DFT results

r2SCAN+rVV10 with HSE06 band edges run on MgMoTeO6 (P21212), Al on Mg's site (remark: further charges may be stable) finished: (+1/0) charge transition level above the VBM = 3.18 eV, donor ionization energy (+1/0) = 1.01 eV
r2SCAN+rVV10 with HSE06 band edges run on WZ InP, missing indium atom finished: (+1/0) charge transition level above the VBM = 0.92 eV, donor ionization energy (+1/0) = 0.56 eV
HSE run on AlSbTeZn (No. 160), oxygen on the antimony site finished: (+1/-1) charge transition level above the VBM = 0.88 eV, (+1/-1) charge transition level below the CBM = 1.17 eV
HSE run on Ca₃Ga₂P₄ (No. 15), hydrogen at an interstitial site finished: (+1/-1) charge transition level above the VBM = 0.56 eV, (+1/-1) charge transition level below the CBM = 1.13 eV